Calculated properties

According to r2SCAN, strontium thiogallate (SrGa2S4) (I422) has a unit cell volume (Z = 2) of 332.6 Å³ and a volume per atom of 23.76 Å³.